Compound  Symmetry  System  Functional  Result
tetragonal ZnF₂(101) on top of orthorhombic As₂SO₆(001)  -  -  r2SCAN+rVV10  work of separation 0.487 J/m²; shortest distance across 2.14 Å; interface dipole 0.847 eV
C3H12AlN  R3m  at 3 GPa  GW (G0W0@PBEsol)  theoretical smallest direct gap 8.214 eV
Hf2CTe  P63/mmc  -  r²SCAN  mean interband ε2 from 800 to 2500 nm 29
Rb₄CuSi₂O₇  P-1  (1-21)-oriented surface, O (out of SiO) termination above Si (out of SiO) and RbO, from the bulk band edges  HSE  surface ionization energy 4.88 eV